HfTiV2Ge2 (space group Cmcm) was studied in r²SCAN, where its conventional cell volume equals 378.0 Å³ and its number of formula units Z equals 4. tetragonal U-Rh-Ga compound URhGa$_{5}$ (space group P4/mmm, No. 123) was studied in GGA-PBEsol, where its cell volume V equals 121.4 Å³ and its number of atoms in the cell equals 7. Within GGA-PBEsol, trigonal Ta$_{2}$CN (space group P-3m1, No. 164) is found to have a unit cell volume (12 atoms) of 128.6 Å³ and a volume per atom of 10.71 Å³. Within PET-MAD-S 1.6 (machine-learned potential), monoclinic Sc$_{4}$SbTeSeS (space group P2/m, No. 10) is found to have a unit-cell volume of 176.0 Å³ and a number of formula units Z of 1. tetragonal scandium niobium oxide (ScNbO$_{4}$) (space group P-4m2, No. 115) was studied in GGA-PBEsol, where its cell volume equals 62.39 Å³ and its number of atoms in the cell equals 6. ZnTlAlSeTe3 (space group P1) was studied in SevenNet-l3i5 (machine-learned potential), where its volume of the conventional unit cell (Z = 1) equals 224.7 Å³. Within MACE-MPA-0 (machine-learned potential), tetragonal ruthenium oxide (RuO$_{2}$) (space group I4$_{1}$/amd, No. 141) is found to have a unit cell volume of 150.1 Å³ and a number of atoms in the cell of 12. La4CSb2 (space group I4/mmm) was studied in r2SCAN+rVV10, where its cell volume V (Z = 2) equals 428.8 Å³. Within r²SCAN, tetragonal niobium silicide (Nb$_{5}$Si$_{2}$) (space group P4/mbm, No. 127) is found to have a unit cell volume of 1170 Å³, a number of atoms in the cell of 70 and a volume per atom of 16.71 Å³. Within r²SCAN, cubic titanium palladium antimonide (Ti$_{6}$PdSb) (space group Pm-3, No. 200) is found to have a unit cell volume of 134.2 Å³ and a number of atoms in the cell of 8. Within r²SCAN, tetragonal Y$_{2}$Ge$_{2}$O$_{7}$ is found to have a cell volume (44 atoms) of 576.4 Å³. monoclinic Li$_{11}$Si$_{6}$As$_{5}$Te$_{22}$ (space group C2, No. 5) was studied in r2SCAN+rVV10, where its unit-cell volume equals 2335 Å³ and its number of formula units Z equals 2. La3Au4Al4 (space group Immm) was studied in r²SCAN, where its volume of the conventional unit cell equals 478.9 Å³, its number of formula units Z equals 2 and its volume per atom equals 21.77 Å³. ZrAu5Ag2 (space group I4/mmm) was studied in GGA-PBEsol, where its volume of the conventional unit cell equals 277.9 Å³ and its number of atoms in the cell equals 16. Ni2AlB2 (space group Cmmm) was studied in PET-OMat-S (machine-learned potential), where its cell volume V (Z = 2) equals 92.47 Å³. Within optB88-vdW, orthorhombic magnesium copper oxide (Mg$_{2}$Cu$_{3}$O$_{5}$) (space group Imm2, No. 44) is found to have a volume of the conventional unit cell (20 atoms) of 238.2 Å³.